GdPaRh₂ (space group P2₁/m, monoclinic) / r2SCAN / average QTAIM atomic volume of Gd: 18.5 Å^3 / average QTAIM atomic volume of Pa: 20.5 Å^3 / average QTAIM atomic volume of Rh: 23.7 Å^3
Zr3Rh2PtZn3 (space group P-62m) / r2SCAN / average interband contribution to Im(ε) in the 800–2500 nm range: 44
SnBiO₂Cl (space group I4mm, tetragonal) / TM / calculated minimum direct energy gap: 1.663 eV
BaSr₃S₄ (space group P4/mmm, tetragonal) / r²SCAN+rVV10 / m*_DOS (electrons): 0.66 mₑ / effective density of states for electrons at T = 300 K: 1.3e+19 cm^-3 / energy offset of the second conduction band from the first: 0.00 eV / effective mass of holes: 0.84 mₑ / hole DOS effective mass: 2.2 mₑ / effective DOS N_v (T = 300 K): 7.9e+19 cm^-3
NbNi₄Pt (space group F4̄3m, cubic) / r2SCAN / slope of ln(magnetic moment) vs. ln(volume): 2.51 / bulk modulus of elasticity: 248 GPa
Ta₄Pt₅Ge₅ (space group I4̄, tetragonal) / r2SCAN / m_h* (ab plane): 6.7 mₑ / hole effective mass along the c axis: 0.68 mₑ
Hg2Cd2S3Se (space group Pmm2) / HSE06 / formation energy per atom: -0.5 eV per atom
O1-cobalt dioxide, T = 600 K / r²SCAN+U+rVV10 / phonon thermal conductivity: 63 W/m-K / κ_lat without phonon-isotope scattering: 63 W/m-K / lattice thermal conductivity including grain-boundary scattering (100 nm grains): 40 W/m-K / lattice thermal diffusivity: 17 mm²/s / C_V: 3.77 MJ/(m³ K) / anharmonic phonon linewidth as a percentage of phonon frequency (weighted by heat capacity): 0.71
TiWAl (space group Fmm2, orthorhombic) / r²SCAN+SOC / electronic DOS in a window of about ±0.2 eV centered on the Fermi energy: 0.769 states/eV per atom
Cs₅IrO₆ (space group C2/m, monoclinic) / r2SCAN / average QTAIM atomic volume of Cs: 32.7 Å^3 / average QTAIM atomic volume of Ir: 10.6 Å^3 / average QTAIM atomic volume of O: 14.9 Å^3
InGaIrO6 (space group P-31c) / r2SCAN / shear modulus G: 76.3 GPa / elastic modulus: 200 GPa / negative ratio of transverse to axial strain: 0.31 / mass density: 7.72 g/cm^3 / bulk modulus of elasticity: 170 GPa / A^U: 0.23
C9H7N5 (space group P-1), at 3 GPa / evGW0@PBEsol / calculated band gap E_g: 5.9 eV
K₂Cu₂PuTe₄ (space group C2/m, monoclinic) / r²SCAN+rVV10 / net spin moment: 0.0 μ_B/atom
NiPdAg (space group P4/nmm) / r2SCAN / formation energy per atom: 0.0 eV per atom
La₈RuIrPt₂ (space group P2/m, monoclinic) / r2SCAN / cell volume per atom: 33 A^3/atom
Sc3InSe6 (space group P2/c) / r²SCAN+rVV10 / mass density: 4.93 g/cm^3 / energy above the convex hull of competing phases: 12 meV/atom / cohesive energy per atom: 4.79 eV per atom
Cs5(AsO4)F2 (space group Amm2) / r²SCAN+rVV10 / hull distance: 49 meV/atom / cohesive energy per atom: 3.88 eV per atom / mass density: 4.74 g/cm^3
YScZn₂ (space group P4/mmm, tetragonal) / r2SCAN / electric field gradient V_zz at Y: -1.12 ×10²¹ V/m² / EFG asymmetry parameter η at the Y site: 0.00 / electric field gradient V_zz at Sc: 0.26 ×10²¹ V/m² / EFG asymmetry parameter η at the Sc site: 0.00 / modulus of the scandium nuclear quadrupole coupling e²Qq/h: 1.36 MHz / maximum scandium nuclear quadrupole resonance (NQR) frequency: 0.292 MHz
La₄Pt₂Cu₅ (space group P2/m, monoclinic) / r2SCAN / 5d-projected local density of states at the Fermi level per eV per lanthanum atom: 0.95 / 4f-projected local density of states at the Fermi level per eV per lanthanum atom: 0.091 / 5d-projected local density of states at the Fermi level per eV per platinum atom: 0.15 / 3d-projected local density of states at the Fermi level per eV per copper atom: 0.070
Cd₂ZnSe₂S (space group Cmc2₁, orthorhombic), vacant Cd site, at the defect's most favorable μ limit / r²SCAN+rVV10 with HSE06 band edges (remark: further charges may be stable) / defect formation energy ΔH_D,q (q = +2, E_F = E_V): 1.38 eV / defect formation energy ΔH_D,q (q = 0, E_F = E_V): 2.26 eV / defect formation energy ΔH_D,q (q = -1, E_F = E_V): 2.70 eV / defect formation energy ΔH_D,q (q = -2, E_F = E_V): 3.70 eV
TlBi2NiO6 (space group R3) / r²SCAN+U / μ_0M: 0.25 T
C₁₀H₈CdClN₃S (space group P1̄, triclinic) / HSE06 / calculated band gap E_g: 3.5 eV
C₂H₅LiO₂ (space group Pbca, orthorhombic) / r²SCAN+rVV10 / layer exfoliation energy: 11.3 meV/Å^2 / energy per atom required to isolate a layer from the bulk: 11 meV/atom / IE (monolayer): 5.39 eV / E_vac − E_CBM (monolayer): 0.36 eV
RuTa3S6 (space group P6322) / r2SCAN / L*: 66 / colour parameter a*: 0.00 / b* coordinate in CIELAB colour space: 1 / chroma (C*_ab): 1